Simulation summary

Task: estimate the r2SCAN+rVV10 with HSE06 band edges result for TiGe2(001) [Fddd] deposited on SiO2(01-11) [P3_221] (remark: this method failed a lab check: a barrier's change between two metals on one substrate).
Answer: electron barrier height 3.56 eV and hole barrier height 4.31 eV

Task: estimate the BEEF-vdW result for SrCa3Pt [Pm-3m].
Answer: isotropic Poisson ratio (VRH) 0.253, vL (polycrystal) 3.644 km/s, polycrystalline transverse sound velocity 2.096 km/s and Debye temperature (elastic) 205.2 K

Task: estimate the PET-OMAD-S (machine-learned potential) result for BaH3In3Sn3Sr2 [R3, no. 146].
Answer: polycrystalline transverse sound velocity 1.859 km/s and Debye temperature (elastic) 212.2 K

Task: estimate the r2SCAN with HSE06 band edges result for a Ba-site vacancy in PbCl2-type BaF2.
Answer: number of unpaired electrons in the +1 charge state 1, number of unpaired electrons in the 0 charge state 0.00, number of unpaired electrons in the -1 charge state 1 and number of unpaired electrons in the -2 charge state 0.00

Task: estimate the r2SCAN result for CuRu5V4 [P4/mmm, no. 123].
Answer: Curie temperature 122 K, magnetic ordering temperature in the mean-field approximation 165 K, θCW 165 K and magnon bandwidth W 295 meV

Q: What does r2SCAN+rVV10 give for C24H32CuN8O4S2 [P-1, no. 2]?
A: The shortest N–H bond length is 1.02 Å, the shortest H–C bond length is 1.08 Å, the shortest N–C bond length is 1.17 Å, the shortest C–O bond length is 1.23 Å, the shortest C–S bond length is 1.62 Å and the shortest N–Cu bond length is 1.95 Å.

Task: estimate the PBEsol result for BaSrCa4P4 [C2/m] (remark: doubtful: it relaxed to a cell whose proportions differ from the given one's by over 8%).
Answer: calculated E_gap 1.46 eV

Q: What does r2SCAN+rVV10 give for PdSBr2 [P-1]?
A: The mean Bader charge on palladium atoms is 0.44 e, the mean Bader charge on sulfur atoms is -0.05 e and the mean Bader charge on bromine atoms is -0.20 e.

Q: What does r2SCAN give for PbSeSnTe [R-3m, no. 166]?
A: The min. optical phonon freq. at Γ (imag. as negative) is -39.36 cm^-1.

Task: estimate the HSE06 result for N on O's site in SrZr4(AsO4)6 [R-3] (site 18f at 0.01 0.18 0.09).
Answer: (+/0) thermodynamic transition level above the valence band edge 1.55 eV, (+/0) thermodynamic transition level below the conduction band edge 4.85 eV, (0/−) thermodynamic transition level above the valence band edge 2.83 eV and (0/−) thermodynamic transition level below the conduction band edge 3.58 eV

Task: estimate the r2SCAN result for FeMnV6 [I4/mmm, no. 139].
Answer: V 3d partial density of states at the Fermi level per eV per V atom 0.65, Mn 3d partial density of states at the Fermi level per eV per Mn atom 0.46 and Fe 3d partial density of states at the Fermi level per eV per Fe atom 0.37

Q: What does r2SCAN with HSE06 band edges give for a N-for-O substitution in Al2Mo3O12 [Pbcn, no. 60] (8d (0.02, 0.18, 0.42), at the defect's most favourable chemical potentials)?
A: The E_f(q = +3, EF = E_VBM) is 0.79 eV, the E_f(q = +2, EF = E_VBM) is 1.03 eV, the E_f(q = 0, EF = E_VBM) is 3.87 eV and the E_f(q = -1, EF = E_VBM) is 6.33 eV.